Simulation summary

dichromium carbide (P-31m) by r²SCAN → G 123 GPa, tensile modulus 293 GPa, ν 0.19, mass density 6.15 g/cc, hydrostatic bulk modulus 157 GPa, universal elastic anisotropy index 0.08
CuSi (Immm) by r²SCAN → G 57.0 GPa, tensile modulus 148 GPa, ν 0.30, mass density 5.51 g/cc, hydrostatic bulk modulus 123 GPa, universal elastic anisotropy index 0.58